Crystal, Space group, Theory, Result
Ba2Pd3In, R-3m, r2SCAN meta-GGA, states at the Fermi level per eV per atom of its element (Ba 5d) 0.70; states at the Fermi level per eV per atom of its element (Pd 4d) 0.27; states at the Fermi level per eV per atom of its element (In 5s) 0.079; states at the Fermi level per eV per atom of its element (In 5p) 0.84
WPt₂Ag, P4/mmm, r2SCAN meta-GGA, states at the Fermi level per eV per atom of its element (W 5d) 0.72; states at the Fermi level per eV per atom of its element (Pt 5d) 0.33; states at the Fermi level per eV per atom of its element (Ag 4d) 0.058
Sr₉Ge₃N₂, P3̄m1, r2SCAN meta-GGA, states at the Fermi level per eV per atom of its element (Sr 4d) 0.27; states at the Fermi level per eV per atom of its element (Ge 4s) 0.004; states at the Fermi level per eV per atom of its element (Ge 4p) 1.16; states at the Fermi level per eV per atom of its element (N 2p) 0.089
Ta₂CrRu₅B₂, P4/mbm, r2SCAN meta-GGA, states at the Fermi level per eV per atom of its element (Ta 5d) 0.32; states at the Fermi level per eV per atom of its element (Cr 3d) 1.10; states at the Fermi level per eV per atom of its element (Ru 4d) 0.29; states at the Fermi level per eV per atom of its element (B 2p) 0.066
PdCu₂Au, Fm3̄m, r2SCAN meta-GGA, states at the Fermi level per eV per atom of its element (Pd 4d) 0.27; states at the Fermi level per eV per atom of its element (Cu 3d) 0.094; states at the Fermi level per eV per atom of its element (Au 5d) 0.076
LaPd₅Ge₂, Immm, r2SCAN meta-GGA, states at the Fermi level per eV per atom of its element (La 5d) 0.44; states at the Fermi level per eV per atom of its element (La 4f) 0.058; states at the Fermi level per eV per atom of its element (Pd 4d) 0.26; states at the Fermi level per eV per atom of its element (Ge 4s) 0.019; states at the Fermi level per eV per atom of its element (Ge 4p) 0.40
Sc6Ir5Zn, Immm, r2SCAN meta-GGA, states at the Fermi level per eV per atom of its element (Sc 3d) 0.33; states at the Fermi level per eV per atom of its element (Ir 5d) 0.18; states at the Fermi level per eV per atom of its element (Zn 3d) 0.019
La₂IrPt, P2₁/m, r2SCAN meta-GGA, states at the Fermi level per eV per atom of its element (La 5d) 0.55; states at the Fermi level per eV per atom of its element (La 4f) 0.055; states at the Fermi level per eV per atom of its element (Ir 5d) 0.16; states at the Fermi level per eV per atom of its element (Pt 5d) 0.089
Ba₃AuIn₂, C2/c, r2SCAN meta-GGA, states at the Fermi level per eV per atom of its element (Ba 5d) 0.58; states at the Fermi level per eV per atom of its element (Au 5d) 0.049; states at the Fermi level per eV per atom of its element (In 5s) 0.017; states at the Fermi level per eV per atom of its element (In 5p) 0.83
TiTa₅Ru₆, Immm, r2SCAN meta-GGA, states at the Fermi level per eV per atom of its element (Ti 3d) 0.43; states at the Fermi level per eV per atom of its element (Ta 5d) 0.80; states at the Fermi level per eV per atom of its element (Ru 4d) 0.60
Sc₂Ta, C2/m, r2SCAN meta-GGA, states at the Fermi level per eV per atom of its element (Sc 3d) 0.72; states at the Fermi level per eV per atom of its element (Ta 5d) 0.64
LaMg2Ni2, C2/m, r2SCAN meta-GGA, states at the Fermi level per eV per atom of its element (La 5d) 0.78; states at the Fermi level per eV per atom of its element (La 4f) 0.085; states at the Fermi level per eV per atom of its element (Ni 3d) 0.51
TiVAu, P4/nmm, r2SCAN meta-GGA, states at the Fermi level per eV per atom of its element (Ti 3d) 1.43; states at the Fermi level per eV per atom of its element (V 3d) 1.08; states at the Fermi level per eV per atom of its element (Au 5d) 0.098
YSc₆S₈, Fm3̄m, r2SCAN meta-GGA, states at the Fermi level per eV per atom of its element (Y 4d) 0.57; states at the Fermi level per eV per atom of its element (Sc 3d) 0.71; states at the Fermi level per eV per atom of its element (S 3p) 0.057
CaNi₄C, P6/mmm, r2SCAN meta-GGA, states at the Fermi level per eV per atom of its element (Ca 3d) 0.14; states at the Fermi level per eV per atom of its element (Ni 3d) 0.68; states at the Fermi level per eV per atom of its element (C 2p) 0.35
Cs2SnAs, Pbcm, r2SCAN+rVV10, states at the Fermi level per eV per atom of its element (Sn 5s) 0.029; states at the Fermi level per eV per atom of its element (Sn 5p) 0.22; states at the Fermi level per eV per atom of its element (As 4s) 0.001; states at the Fermi level per eV per atom of its element (As 4p) 0.079